Simulation summary

CsLiPuTe3 (Cmcm) / r2SCAN+rVV10 / total magnetic moment per atom: 0.00 Bohr magnetons per atom
UO2F2 (R-3m) / r²SCAN / total magnetic moment per atom: 0.00 Bohr magnetons per atom
Ag8In8OTe7Se8 (C2) / HSEsol / total magnetic moment per atom: 0.00 Bohr magnetons per atom
Fe5Al2Si (I4/mmm) / r²SCAN / total magnetic moment per atom: 0.00 Bohr magnetons per atom
Hf2Ni5N (Cmcm) / r²SCAN (remark: the magnetic order is undecided) / total magnetic moment per atom: 0.13 Bohr magnetons per atom
AgV(SO4)2 (R-3) / r2SCAN+U / total magnetic moment per atom: 0.17 Bohr magnetons per atom
Co6Sn5Al (Cmmm), biaxial ε∥ = +2.4%, (010) plane / PBEsol / total magnetic moment per atom: 0.31 Bohr magnetons per atom
YTiFe10 (Pmmm) / r²SCAN / total magnetic moment per atom: 1.93 Bohr magnetons per atom